First-principles data

| formula | space group | method | remark | result |
|---|---|---|---|---|
| RbBiSiS4 | P21/c | r²SCAN with spin–orbit coupling | - | S (undoped, highest-σ direction, 900 K) -146 μV/K; thermoelectric power of the undoped crystal along its second-best conducting axis at 900 K -867 μV/K; undoped Seebeck coefficient along the third-best conducting direction at 900 K 759 μV/K |
| Ba2ZrSe2S2 | #139 | r²SCAN with spin–orbit coupling | The undoped crystal's own electrons and holes change the coefficient by 10 μV/K or more up to 10¹⁸ per cm³ at 600 K and up to 10¹⁹ at 900 K, and the second set's often at heavier doping and lower temperature too. Those values, of which some even have their sign reversed, hang on the gap, and on giving electrons and holes the same relaxation time. r2SCAN usually makes a gap too narrow. HSE06 gives these bands a gap of 1.03 eV | Seebeck coefficient S of the undoped material at 300 K -536 μV/K; Seebeck coefficient S of the undoped material at 600 K -330 μV/K; Seebeck coefficient S of the undoped material at 900 K -259 μV/K |
| KCu3Te2 | C2/m | HSE06 with spin–orbit coupling | - | Seebeck coefficient S of the undoped material at 900 K -127 μV/K |
| SnGe4Te4Se | R3m | r²SCAN with spin–orbit coupling | The undoped crystal's own electrons and holes change the coefficient by 10 μV/K or more up to 10¹⁸ per cm³ at 600 K and up to 10¹⁹ at 900 K, and the second set's often at heavier doping and lower temperature too. Those values hang on the gap, and on giving electrons and holes the same relaxation time. r2SCAN usually makes a gap too narrow. HSE06 gives these bands a gap of 0.61 eV | Seebeck coefficient S of the undoped material at 300 K -57 μV/K |
| SrAg2GeSeS3 | #1 | r²SCAN with spin–orbit coupling | The undoped crystal's own electrons and holes change the coefficient by 10 μV/K or more up to 10¹⁸ per cm³ at 900 K, and the second set's often at heavier doping and lower temperature too. Those values hang on the gap, and on giving electrons and holes the same relaxation time. r2SCAN usually makes a gap too narrow. HSE06 gives these bands a gap of 1.25 eV | S (undoped, highest-σ direction, 600 K) -165 μV/K; S (undoped, highest-σ direction, 900 K) -92 μV/K; thermoelectric power of the undoped crystal along its second-best conducting axis at 600 K -62 μV/K; thermoelectric power of the undoped crystal along its second-best conducting axis at 900 K -12 μV/K; undoped Seebeck coefficient along the third-best conducting direction at 600 K -259 μV/K; undoped Seebeck coefficient along the third-best conducting direction at 900 K -197 μV/K |
| GaGeSe | #166 | HSE06 with spin–orbit coupling | - | Seebeck coefficient along a at zero doping and T = 600 K -442 μV/K; Seebeck coefficient along a at zero doping and T = 900 K -304 μV/K; intrinsic c-axis thermopower at 600 K -347 μV/K; intrinsic c-axis thermopower at 900 K -253 μV/K |
| B2 TiOs | - | r²SCAN with spin–orbit coupling | The undoped crystal's own electrons and holes change the coefficient by 10 μV/K or more up to 10²¹ per cm³ at 300 K, up to 10²¹ at 600 K and up to 10²¹ at 900 K, and the second set's often at heavier doping and lower temperature too. Those values hang on the overlap, and on giving electrons and holes the same relaxation time. HSE06 gives these bands no gap | Seebeck coefficient S of the undoped material at 300 K 3 μV/K; Seebeck coefficient S of the undoped material at 600 K 6 μV/K; Seebeck coefficient S of the undoped material at 900 K 9 μV/K |
| Ba3Zn2As4 | #12 | HSE06 with spin–orbit coupling | - | Seebeck coefficient S of the undoped material at 300 K -3 μV/K; Seebeck coefficient S of the undoped material at 600 K -7 μV/K; Seebeck coefficient S of the undoped material at 900 K -12 μV/K |
| Cu2HfS3 | #11 | r²SCAN with spin–orbit coupling | The undoped crystal's own electrons and holes change the coefficient by 10 μV/K or more up to 10¹⁸ per cm³ at 600 K and up to 10¹⁹ at 900 K, and the second set's often at heavier doping and lower temperature too. Those values hang on the gap, and on giving electrons and holes the same relaxation time. r2SCAN usually makes a gap too narrow | S (undoped, highest-σ direction, 600 K) -78 μV/K; S (undoped, highest-σ direction, 900 K) -115 μV/K; thermoelectric power of the undoped crystal along its second-best conducting axis at 600 K 408 μV/K; thermoelectric power of the undoped crystal along its second-best conducting axis at 900 K 313 μV/K; undoped Seebeck coefficient along the third-best conducting direction at 600 K 543 μV/K; undoped Seebeck coefficient along the third-best conducting direction at 900 K 502 μV/K |
| GaTe | #166 | r²SCAN with spin–orbit coupling | The undoped crystal's own electrons and holes change the coefficient by 10 μV/K or more up to 10¹⁸ per cm³ at 600 K and up to 10¹⁹ at 900 K, and the second set's often at heavier doping and lower temperature too. Those values, of which some even have their sign reversed, hang on the gap, and on giving electrons and holes the same relaxation time. r2SCAN usually makes a gap too narrow. HSE06 gives these bands a gap of 0.69 eV | Seebeck coefficient S of the undoped material at 300 K -23 μV/K; Seebeck coefficient S of the undoped material at 600 K -54 μV/K; Seebeck coefficient S of the undoped material at 900 K -63 μV/K |
| Bi2Se3 | #11 | HSE06 with spin–orbit coupling | - | S (undoped, highest-σ direction, 600 K) -357 μV/K; S (undoped, highest-σ direction, 900 K) -262 μV/K; thermoelectric power of the undoped crystal along its second-best conducting axis at 600 K -179 μV/K; thermoelectric power of the undoped crystal along its second-best conducting axis at 900 K -25 μV/K; undoped Seebeck coefficient along the third-best conducting direction at 600 K -363 μV/K; undoped Seebeck coefficient along the third-best conducting direction at 900 K -205 μV/K |
| ordered AgGaTe0.5Se1.5 | #5 | r²SCAN with spin–orbit coupling | The undoped crystal's own electrons and holes change the coefficient by 10 μV/K or more up to 10¹⁸ per cm³ at 900 K, and the second set's often at heavier doping and lower temperature too. Those values hang on the gap, and on giving electrons and holes the same relaxation time. r2SCAN usually makes a gap too narrow. HSE06 gives these bands a gap of 1.29 eV | Seebeck coefficient S of the undoped material at 600 K -478 μV/K; Seebeck coefficient S of the undoped material at 900 K -341 μV/K |
| AgCuHgGeSe4 | #82 | r²SCAN with spin–orbit coupling | The undoped crystal's own electrons and holes change the coefficient by 10 μV/K or more up to 10¹⁹ per cm³ at 300 K, up to 10²⁰ at 600 K and up to 10²⁰ at 900 K, and the second set's often at heavier doping and lower temperature too. Those values, of which some even have their sign reversed, hang on the gap, and on giving electrons and holes the same relaxation time. r2SCAN can close a real gap | Seebeck coefficient S of the undoped material at 300 K -64 μV/K; Seebeck coefficient S of the undoped material at 600 K -57 μV/K; Seebeck coefficient S of the undoped material at 900 K -71 μV/K |
| BaPd2P4 | #139 | r²SCAN with spin–orbit coupling | The undoped crystal's own electrons and holes change the coefficient by 10 μV/K or more up to 10²¹ per cm³ at 300 K, up to 10²¹ at 600 K and up to 10²¹ at 900 K, and the second set's often at heavier doping and lower temperature too. Those values hang on the overlap, and on giving electrons and holes the same relaxation time. r2SCAN can close a real gap. HSE06 gives these bands no gap | Seebeck coefficient S of the undoped material at 300 K 23 μV/K; Seebeck coefficient S of the undoped material at 600 K 32 μV/K; Seebeck coefficient S of the undoped material at 900 K 31 μV/K |
| nevskite (BiSe) | #164 | HSE06 with spin–orbit coupling | - | Seebeck coefficient along a at zero doping and T = 300 K -27 μV/K; Seebeck coefficient along a at zero doping and T = 600 K -29 μV/K; Seebeck coefficient along a at zero doping and T = 900 K -36 μV/K |
| full-Heusler YPd2Sb | - | r²SCAN with spin–orbit coupling | The undoped crystal's own electrons and holes change the coefficient by 10 μV/K or more up to 10²¹ per cm³ at 300 K, up to 10²¹ at 600 K and up to 10²¹ at 900 K, and the second set's often at heavier doping and lower temperature too. Those values, of which some even have their sign reversed, hang on the overlap, and on giving electrons and holes the same relaxation time. HSE06 gives these bands no gap | Seebeck coefficient S of the undoped material at 300 K -6 μV/K; Seebeck coefficient S of the undoped material at 600 K -12 μV/K; Seebeck coefficient S of the undoped material at 900 K -15 μV/K |
| ordered ZnTe0.5S0.5 | #115 | r²SCAN with spin–orbit coupling | - | Seebeck coefficient along a at zero doping and T = 600 K -379 μV/K; Seebeck coefficient along a at zero doping and T = 900 K -254 μV/K; intrinsic c-axis thermopower at 600 K -762 μV/K; intrinsic c-axis thermopower at 900 K -526 μV/K |
| SrYCuTe2S | #63 | HSE06 with spin–orbit coupling | - | Seebeck coefficient S of the undoped material at 600 K -48 μV/K; Seebeck coefficient S of the undoped material at 900 K -42 μV/K |
| Cu2HgSnTe4 | I-42m | HSE06 with spin–orbit coupling | - | Seebeck coefficient S of the undoped material at 300 K -128 μV/K; Seebeck coefficient S of the undoped material at 600 K -110 μV/K; Seebeck coefficient S of the undoped material at 900 K -88 μV/K |
| Ba3TiS5 | #140 | r²SCAN with spin–orbit coupling | - | Seebeck coefficient S of the undoped material at 900 K 492 μV/K |
| BaAg2TiS4 | #23 | r²SCAN with spin–orbit coupling | The undoped crystal's own electrons and holes change the coefficient by 10 μV/K or more up to 10¹⁸ per cm³ at 600 K and up to 10¹⁹ at 900 K, and the second set's often at heavier doping and lower temperature too. Those values hang on the gap, and on giving electrons and holes the same relaxation time. r2SCAN usually makes a gap too narrow. HSE06 gives these bands a gap of 1.25 eV | Seebeck coefficient S of the undoped material at 300 K 496 μV/K; Seebeck coefficient S of the undoped material at 600 K 316 μV/K; Seebeck coefficient S of the undoped material at 900 K 250 μV/K |
| Cu2HgGeSeS3 | #8 | HSE06 with spin–orbit coupling | - | S (undoped, highest-σ direction, 600 K) -414 μV/K; S (undoped, highest-σ direction, 900 K) -300 μV/K; thermoelectric power of the undoped crystal along its second-best conducting axis at 600 K -478 μV/K; thermoelectric power of the undoped crystal along its second-best conducting axis at 900 K -309 μV/K; undoped Seebeck coefficient along the third-best conducting direction at 600 K -607 μV/K; undoped Seebeck coefficient along the third-best conducting direction at 900 K -379 μV/K |
| HgGeTe | #156 | HSE06 with spin–orbit coupling | - | Seebeck coefficient along a at zero doping and T = 300 K -1 μV/K; Seebeck coefficient along a at zero doping and T = 600 K -2 μV/K; Seebeck coefficient along a at zero doping and T = 900 K -2 μV/K; intrinsic c-axis thermopower at 300 K -12 μV/K; intrinsic c-axis thermopower at 600 K -23 μV/K; intrinsic c-axis thermopower at 900 K -32 μV/K |
| NbSe2Br2 | #2 | HSE06 with spin–orbit coupling | - | S (undoped, highest-σ direction, 900 K) -974 μV/K; thermoelectric power of the undoped crystal along its second-best conducting axis at 900 K 608 μV/K; undoped Seebeck coefficient along the third-best conducting direction at 900 K 142 μV/K |
| stannite Ag2CdSnS4 | - | r²SCAN with spin–orbit coupling | The undoped crystal's own electrons and holes change the coefficient by 10 μV/K or more up to 10¹⁸ per cm³ at 600 K and up to 10¹⁹ at 900 K, and the second set's often at heavier doping and lower temperature too. Those values, of which some even have their sign reversed, hang on the gap, and on giving electrons and holes the same relaxation time. r2SCAN usually makes a gap too narrow. HSE06 gives these bands a gap of 1.31 eV | Seebeck coefficient S of the undoped material at 600 K -383 μV/K; Seebeck coefficient S of the undoped material at 900 K -254 μV/K |
| ScInSe2 | R3m | HSE06 with spin–orbit coupling | - | Seebeck coefficient S of the undoped material at 300 K 108 μV/K; Seebeck coefficient S of the undoped material at 600 K 65 μV/K; Seebeck coefficient S of the undoped material at 900 K 60 μV/K |
| Mg6Sn2Si | #71 | HSE06 with spin–orbit coupling | - | Seebeck coefficient S of the undoped material at 300 K -144 μV/K; Seebeck coefficient S of the undoped material at 600 K -126 μV/K; Seebeck coefficient S of the undoped material at 900 K -114 μV/K |
| BiGeTe3 | #12 | HSE06 with spin–orbit coupling | - | Seebeck coefficient S of the undoped material at 300 K -4 μV/K; Seebeck coefficient S of the undoped material at 600 K -32 μV/K; Seebeck coefficient S of the undoped material at 900 K -41 μV/K |
| CuScS2 | P3m1 | r²SCAN with spin–orbit coupling | The undoped crystal's own electrons and holes change the coefficient by 10 μV/K or more up to 10¹⁸ per cm³ at 900 K, and the second set's often at heavier doping and lower temperature too. Those values hang on the gap, and on giving electrons and holes the same relaxation time. r2SCAN usually makes a gap too narrow. HSE06 gives these bands a gap of 1.89 eV | Seebeck coefficient along a at zero doping and T = 600 K -163 μV/K; Seebeck coefficient along a at zero doping and T = 900 K -111 μV/K; intrinsic c-axis thermopower at 600 K 201 μV/K; intrinsic c-axis thermopower at 900 K 246 μV/K |
| NiN2Se2 | #12 | HSE06 with spin–orbit coupling | - | Seebeck coefficient S of the undoped material at 600 K -27 μV/K; Seebeck coefficient S of the undoped material at 900 K -50 μV/K |
| SrCaMgAsP | #36 | r²SCAN with spin–orbit coupling | - | Seebeck coefficient along a at zero doping and T = 900 K -645 μV/K; Seebeck coefficient along b at zero doping and T = 900 K -386 μV/K; intrinsic c-axis thermopower at 900 K 263 μV/K |
| ordered Sc2Se2.5S0.5 | #12 | r²SCAN with spin–orbit coupling | The undoped crystal's own electrons and holes change the coefficient by 10 μV/K or more up to 10²⁰ per cm³ at 300 K, up to 10²⁰ at 600 K and up to 10²¹ at 900 K, and the second set's often at heavier doping and lower temperature too. Those values, of which some even have their sign reversed, hang on the overlap, and on giving electrons and holes the same relaxation time. r2SCAN can close a real gap. HSE06 gives these bands a gap of 0.40 eV | Seebeck coefficient S of the undoped material at 300 K -31 μV/K; Seebeck coefficient S of the undoped material at 600 K -25 μV/K; Seebeck coefficient S of the undoped material at 900 K -27 μV/K |